KErTe2 (space group R-3m)
functional: PBEsol
cell volume (hexagonal axes): 411.9 Å³
number of atoms in the cell: 12

Cu4CoPtNi2 (space group P4/mmm, #123)
functional: MACE-MPA-0 (machine-learned potential)
cell volume: 97.05 Å³
number of atoms in the cell: 8

KSbSTe (space group P2_1/m, #11)
functional: PBEsol
cell volume: 239.3 Å³
number of formula units Z: 2
volume per atom: 29.91 Å³

ScAgZn2 (space group F-43m, #216)
functional: PBEsol
cell volume (16 atoms): 259.2 Å³

Cu5Si3 (space group C2/m, #12)
functional: r2SCAN
cell volume (Z = 20): 2098 Å³

Sc2Ni3Pt3 (space group Pmmm, #47)
functional: r2SCAN
cell volume (Z = 1): 113.6 Å³

Ba2Pa2Hf2N7 (space group P-4m2, #115)
functional: r²SCAN+rVV10
cell volume: 220.7 Å³
number of formula units Z: 1
volume per atom: 16.98 Å³

ZrTi2NbVN5 (space group R3m, #160)
functional: r2SCAN
cell volume (hexagonal axes): 304.5 Å³
number of formula units Z: 3

La2Ru6SiGe3 (space group P-6m2, #187)
functional: PET-OMAD-S (machine-learned potential)
cell volume: 203.4 Å³
number of formula units Z: 1

RbAu3Se2 (space group P-3m1)
functional: r²SCAN+rVV10
cell volume (Z = 1): 167.2 Å³

Rh2ZnH2 (space group I4/mmm, #139)
functional: r2SCAN
cell volume: 91.00 Å³
number of formula units Z: 2

Al2InB3SbAs5 (space group Cm, #8)
functional: r2SCAN
cell volume: 475.7 Å³
number of formula units Z: 2
volume per atom: 19.82 Å³

MgZnAl4O8 (space group F-43m, #216)
functional: rigid-ion Morse (force field)
cell volume (56 atoms): 523.9 Å³

AgMgInTe3 (space group Cm, #8)
functional: r²SCAN+rVV10
cell volume (Z = 2): 401.6 Å³

BiSb3Se6 (space group Cm, #8)
functional: PET-OMAD-S+D3(BJ) (machine-learned potential)
cell volume (20 atoms): 515.2 Å³

CaRu2Al3 (space group P4/mmm)
functional: TM
cell volume: 97.33 Å³
number of formula units Z: 1

sphalerite-type CdSe
functional: PBEsol
cell volume: 225.9 Å³
number of atoms in the cell: 8

LuAg3Sc2S6 (space group P31m, #157)
functional: r2SCAN
cell volume: 256.7 Å³
number of atoms in the cell: 12
volume per atom: 21.39 Å³

PmPd2Pb (space group Fm-3m, #225)
functional: r2SCAN
cell volume: 334.1 Å³
number of atoms in the cell: 16
volume per atom: 20.88 Å³

Ba3(CO3)Cl4 (space group Pnma, #62)
functional: r2SCAN
cell volume (44 atoms): 1003 Å³

Ga4C2SSe (space group I-4, #82)
functional: PBEsol
cell volume: 259.8 Å³
number of atoms in the cell: 16
volume per atom: 16.24 Å³

Al4P2SbAs (space group Pm, #6)
functional: PBEsol
cell volume: 184.9 Å³
number of formula units Z: 1

ScGaAl2N4 (space group Cm, #8)
functional: MACE-MPA-0 (machine-learned potential)
cell volume: 189.5 Å³
number of atoms in the cell: 16
volume per atom: 11.84 Å³

Rb2K2Au9 (space group R-3m, #166)
functional: r2SCAN
cell volume (hexagonal axes): 1007 Å³
number of atoms in the cell: 39